Calculated properties

BLYP gives Ba1 Mn2 P2 (space group I4/mmm) a bulk modulus B of 48 GPa.
r2SCAN gives olivine-type NaEuGeO4 a constant-volume specific heat (Cv, 298 K) of 0.442 J/g·K.
r2SCAN predicts that LaInAlGe2 (space group P3m1) (on the lattice of SrInAlGe2) has an electron-phonon resistivity at 300 K of 56.5 μΩ-cm.
r2SCAN predicts that Rh1 Ru3 Si4 Y2 (space group P-4m2) has a number of electrons in occupied 3p states per Si atom of 2.8 and a centre of gravity of the occupied Si 3p states with respect to the Fermi energy of -3.69 eV.
PBEsol predicts that ordered Hf2Ga0.5Al0.5N (space group P-6m2) has a lowest Γ-point phonon frequency excluding acoustic modes (imaginary reported as negative) of 58.18 cm-1, a ρ_ab (phonon-limited, 300 K) of 19.36 μΩ-cm, a phonon-limited resistivity along the c axis at 300 K of 32.19 μΩ-cm, an electron-phonon coupling strength λ of 0.335 and an average distance an electron travels between collisions at 300 K of 8.088 nm.
LDA predicts that Al2 Ti1 (space group Pmmn) (+1.5% (001) biaxial strain) has a N(E) within ~0.2 eV of E_F of 0.724 states/eV per atom.
r2SCAN+U+rVV10 predicts that Br6 Li2 W1 (space group R-3) has an electron band mass of 1.80 m_0.
r2SCAN gives Fe1 Ge1 Ta1 (space group Pnma) a worst-axis resistivity scaling figure of merit ρ_0 × λ of 29.7 ×10⁻¹⁶ Ω m².